Simulation summary

Calculations on the SiGe(110)/FeNi interface with r2SCAN yield an interfacial energy γ of 1.76 J/m^2.

Calculations on Al3Mo (#12) with r2SCAN yield a Mo root mean square displacement (1D RMSD) at 298 K of 0.052 Å and an Al root mean square displacement (1D RMSD) at 298 K of 0.072 Å.